Computed values

r2SCAN gives Ag7Au3Sb (P3m1, no. 156) a principal component of the electric field gradient at the antimony site of 5.42 ×10²¹ V/m², an EFG asymmetry parameter η at the Sb site of 0.00, an unsigned quadrupole coupling constant (QCC) of Sb of 71.2 MHz and a position of the highest-frequency peak in the antimony NQR spectrum of 21.4 MHz.
r²SCAN + spin-orbit coupling gives hole carriers in Ruddlesden-Popper Ba2ZrO4 (I4/mmm, no. 139) a Seebeck coefficient at 900 K and a carrier concentration of 1e+18 cm⁻³ of 833 μV/K, a Seebeck coefficient at 900 K and a carrier concentration of 1e+19 cm⁻³ of 635 μV/K, a Seebeck coefficient at 900 K and a carrier concentration of 1e+20 cm⁻³ of 437 μV/K and a Seebeck coefficient at 900 K and a carrier concentration of 1e+21 cm⁻³ of 241 μV/K.
HSE06 + spin-orbit coupling predicts that hole carriers in Ba4Bi2O (P21/m, no. 11) has a Seebeck coefficient at room temperature and a carrier concentration of 1e+18 cm⁻³ of 400 μV/K, a Seebeck coefficient at room temperature and a carrier concentration of 1e+19 cm⁻³ of 216 μV/K and a Seebeck coefficient at room temperature and a carrier concentration of 1e+20 cm⁻³ of 84 μV/K.
r²SCAN+rVV10 predicts that InSnSb (Cm, no. 8) has a 5s-projected electron count per In site in the occupied bands of 1.3, an In 5s-band center vs. EF (occupied states) of -5.00 eV, a 5p-projected electron count per In site in the occupied bands of 1.8, a 5s-projected electron count per Sn site in the occupied bands of 1.5, a Sn 5s-band center vs. EF (occupied states) of -6.86 eV and a 5p-projected electron count per Sn site in the occupied bands of 2.4.